Ge2 K2 O6 Zn1 (C222_1) by r2SCAN meta-GGA -> bulk/shear modulus ratio 2.10, longitudinal sound velocity 4.61 km s⁻¹, shear sound velocity 2.49 km s⁻¹, vm 2.77 km s⁻¹, θ_Debye 332 K, minimum lattice contribution to the thermal conductivity 0.86 W/mK
LaPt4Bi (F-43m) by r2SCAN meta-GGA -> lanthanum 5d occupation number per atom 2.2, barycentre of the filled part of the La 5d band referenced to the Fermi energy -3.77 eV, lanthanum 4f occupation number per atom 0.3, barycentre of the filled part of the La 4f band referenced to the Fermi energy -2.32 eV, platinum 5d occupation number per atom 8.9, barycentre of the filled part of the Pt 5d band referenced to the Fermi energy -3.47 eV
Cu1 Pt2 Si4 (R-3m) by r2SCAN meta-GGA -> density of states at the Fermi energy 0.32 per eV per atom
Fe1 Nb1 P1 (Pnma) by r2SCAN meta-GGA -> ρλ figure of merit along the worst transport axis 49.8 ×10⁻¹⁶ Ω m²